Computed values

Compound; Symmetry; Case; Functional; Remark; Result; observed
CuPd14Rh; Amm2; -; r2SCAN; -; "E_above_hull 33 meV per atom; crystal binding energy relative to isolated atoms 4.15 eV per atom; Fermi-level density of states 1.10 per eV per atom; unrenormalized Sommerfeld coefficient γ_0 41.3 mJ/(mol K²); density ρ 11.65 g/cm^3"; -
KCe2S4; Pnma; -; r2SCAN+rVV10; -; "E_above_hull 21 meV per atom; crystal binding energy relative to isolated atoms 5.23 eV per atom; Fermi-level density of states 1.55 per eV per atom; unrenormalized Sommerfeld coefficient γ_0 25.55 mJ/(mol K²); density ρ 3.98 g/cm^3"; -
amorphous B17Fe56Ni27; -; -; r2SCAN; a learned potential made the glass; "phonon contribution to the entropy at room temperature 3.16 k_B per atom; ZPVE 45.9 meV per atom"; -
amorphous Sn75Ga13Zn12 oxide; -; -; r2SCAN+rVV10; a learned potential made the glass; "phonon contribution to the entropy at room temperature 2.39 k_B per atom; ZPVE 68.3 meV per atom"; -
Hf2ZrCrN2; Amm2; -; PBEsol+DMFT; -; Sommerfeld coefficient γ 37.542 mJ/(mol K²); -
AlFe2Ti; P4/mmm; (100) plane strained biaxially by -2.25%; PBEsol+DMFT; -; Sommerfeld coefficient γ 16.032 mJ/(mol K²); -
Ag3In with 2 of 5 In atoms replaced by Al; -; -; r2SCAN; -; "ΔV/V on formation from the elements -4.45 %; formation energy relative to the pure elements -0.0283 eV/atom; signed distance to the convex hull of competing phases (negative if stable) 0.0039 eV/atom"; -
Co; R-3m; -; PBEsol+DMFT; -; Sommerfeld coefficient γ 13.77 mJ/(mol K²); Co (hex, P63/mmc): Sommerfeld coefficient 4.7 mJ/(mol K²)